First-principles data

LaNiZnSn2 (space group P4/nmm) / r²SCAN / mass per unit volume 7.70 g/cm^3 / inverse volume compressibility 83.1 GPa
ScMgPdPt (space group P4mm) / r²SCAN / unscreened Drude plasma energy 6.14 eV / lowest plasmon energy 9.53 eV / −Re(ε)/Im(ε) at a wavelength of 633 nm 0.55 / solar absorptance α$_s$ (opaque) 35 % / visible light transmittance of a 10 nm film 36 % / hyperbolic window width 0.00 eV
RbLiSO4 (space group P21/c), holes / r2SCAN with spin–orbit coupling (remark: The holes are so heavy that they may hop rather than move in bands, which the calculation assumes) / S at carrier concentration 1e+18 cm⁻³ and T = 300 K 762 μV K⁻¹ / S at carrier concentration 1e+19 cm⁻³ and T = 300 K 564 μV K⁻¹ / S at carrier concentration 1e+20 cm⁻³ and T = 300 K 365 μV K⁻¹ / S at carrier concentration 1e+21 cm⁻³ and T = 300 K 170 μV K⁻¹
bilayer LiOH / r2SCAN+rVV10 (remark: this method failed a lab check: normal stiffness) / layer-breathing force constant per unit area (K$_z$) 62.7 GPa/nm